## AlGaS4Zn (space group I-4), for T = 600 K
r2SCAN meta-GGA results
cubic anharmonicity of the forces at classical thermal amplitudes as a percentage of the harmonic term: 25
percentage contribution of four-phonon processes to the scattering of heat-carrying phonons: 13
coherence contribution to lattice thermal conductivity in percent: 2

## anti-CdI2-type OTi2, for T = 600 K
r2SCAN meta-GGA results
cubic anharmonicity of the forces at classical thermal amplitudes as a percentage of the harmonic term: 20
percentage contribution of four-phonon processes to the scattering of heat-carrying phonons: 8
coherence contribution to lattice thermal conductivity in percent: 1

## Ca2GaVO6 (space group P21/c), at 300 K
r2SCAN meta-GGA results
cubic anharmonicity of the forces at classical thermal amplitudes as a percentage of the harmonic term: 15
percentage contribution of four-phonon processes to the scattering of heat-carrying phonons: 9
coherence contribution to lattice thermal conductivity in percent: 26

## H2MnO7P2 (space group C2/c), for T = 600 K
r2SCAN+U results
cubic anharmonicity of the forces at classical thermal amplitudes as a percentage of the harmonic term: 19

## O8Pb2TeU (space group P2_1/c), for T = 600 K
r2SCAN meta-GGA results
cubic anharmonicity of the forces at classical thermal amplitudes as a percentage of the harmonic term: 21
percentage contribution of four-phonon processes to the scattering of heat-carrying phonons: 16
coherence contribution to lattice thermal conductivity in percent: 32

## CaB12H12 (space group C2/c), at 300 K
r2SCAN meta-GGA results
cubic anharmonicity of the forces at classical thermal amplitudes as a percentage of the harmonic term: 15

## Ba6S2SeTe3 (space group C2/m), for T = 600 K
r2SCAN+rVV10 results
cubic anharmonicity of the forces at classical thermal amplitudes as a percentage of the harmonic term: 28
percentage contribution of four-phonon processes to the scattering of heat-carrying phonons: 14
coherence contribution to lattice thermal conductivity in percent: 13

## BaFe2(PO4)2 (space group P1), at 300 K
r2SCAN+U results
cubic anharmonicity of the forces at classical thermal amplitudes as a percentage of the harmonic term: 14
percentage contribution of four-phonon processes to the scattering of heat-carrying phonons: 7
coherence contribution to lattice thermal conductivity in percent: 10

## trirutile Cr2O6Te, for T = 300 K
r2SCAN+U results
cubic anharmonicity of the forces at classical thermal amplitudes as a percentage of the harmonic term: 13
percentage contribution of four-phonon processes to the scattering of heat-carrying phonons: 3
coherence contribution to lattice thermal conductivity in percent: 1

## AgMn4Se8Zn (space group F-43m), for T = 300 K
r2SCAN meta-GGA results
cubic anharmonicity of the forces at classical thermal amplitudes as a percentage of the harmonic term: 23
percentage contribution of four-phonon processes to the scattering of heat-carrying phonons: 10
coherence contribution to lattice thermal conductivity in percent: 9

## γ-orthorhombic B, for T = 600 K
r2SCAN meta-GGA results
cubic anharmonicity of the forces at classical thermal amplitudes as a percentage of the harmonic term: 18
percentage contribution of four-phonon processes to the scattering of heat-carrying phonons: 14
coherence contribution to lattice thermal conductivity in percent: 7

## GeSe6Si2 (space group C2/c), for T = 300 K
r2SCAN+rVV10 results
cubic anharmonicity of the forces at classical thermal amplitudes as a percentage of the harmonic term: 17
percentage contribution of four-phonon processes to the scattering of heat-carrying phonons: 13
coherence contribution to lattice thermal conductivity in percent: 8

## GeOSSr (space group Pbcm), for T = 300 K
r2SCAN meta-GGA results
cubic anharmonicity of the forces at classical thermal amplitudes as a percentage of the harmonic term: 18
percentage contribution of four-phonon processes to the scattering of heat-carrying phonons: 6
coherence contribution to lattice thermal conductivity in percent: 3

## AsCdSbSn (space group Cc), for T = 300 K
r2SCAN+rVV10 results
cubic anharmonicity of the forces at classical thermal amplitudes as a percentage of the harmonic term: 19
percentage contribution of four-phonon processes to the scattering of heat-carrying phonons: 18
coherence contribution to lattice thermal conductivity in percent: 2

## AuPSi (space group R3m), for T = 600 K
r2SCAN meta-GGA results
cubic anharmonicity of the forces at classical thermal amplitudes as a percentage of the harmonic term: 22
percentage contribution of four-phonon processes to the scattering of heat-carrying phonons: 34
coherence contribution to lattice thermal conductivity in percent: 1

## AlO4Ta (space group Pbcn), for T = 300 K
r2SCAN meta-GGA results
cubic anharmonicity of the forces at classical thermal amplitudes as a percentage of the harmonic term: 13
percentage contribution of four-phonon processes to the scattering of heat-carrying phonons: 4
coherence contribution to lattice thermal conductivity in percent: 6

## AlCaHSi (space group P3m1), for T = 600 K
r2SCAN meta-GGA results
cubic anharmonicity of the forces at classical thermal amplitudes as a percentage of the harmonic term: 27
coherence contribution to lattice thermal conductivity in percent: 5

## BaEu2O5Zn (space group Pnma), for T = 300 K
r2SCAN meta-GGA results
cubic anharmonicity of the forces at classical thermal amplitudes as a percentage of the harmonic term: 16
percentage contribution of four-phonon processes to the scattering of heat-carrying phonons: 13
coherence contribution to lattice thermal conductivity in percent: 22

## NaNbSe2 (space group P6_3/mmc), for T = 300 K
r2SCAN meta-GGA results
cubic anharmonicity of the forces at classical thermal amplitudes as a percentage of the harmonic term: 16
percentage contribution of four-phonon processes to the scattering of heat-carrying phonons: 8
coherence contribution to lattice thermal conductivity in percent: 1

## BaF7Sb (space group P-1), for T = 300 K
r2SCAN meta-GGA results
cubic anharmonicity of the forces at classical thermal amplitudes as a percentage of the harmonic term: 18
percentage contribution of four-phonon processes to the scattering of heat-carrying phonons: 24
coherence contribution to lattice thermal conductivity in percent: 34

## Ca6PdO8 (space group Fm-3m), at 600 K
r2SCAN meta-GGA results
cubic anharmonicity of the forces at classical thermal amplitudes as a percentage of the harmonic term: 23
percentage contribution of four-phonon processes to the scattering of heat-carrying phonons: 8
coherence contribution to lattice thermal conductivity in percent: 11

## CrO7P2Zn (space group P-1), for T = 300 K
r2SCAN+U results
cubic anharmonicity of the forces at classical thermal amplitudes as a percentage of the harmonic term: 13
percentage contribution of four-phonon processes to the scattering of heat-carrying phonons: 18
coherence contribution to lattice thermal conductivity in percent: 19

## LaPS (space group Pnma), for T = 300 K
r2SCAN meta-GGA results
cubic anharmonicity of the forces at classical thermal amplitudes as a percentage of the harmonic term: 17
percentage contribution of four-phonon processes to the scattering of heat-carrying phonons: 4
coherence contribution to lattice thermal conductivity in percent: 2

## Ga2MoO6 (space group P42/mnm), at 300 K
r2SCAN meta-GGA results
cubic anharmonicity of the forces at classical thermal amplitudes as a percentage of the harmonic term: 15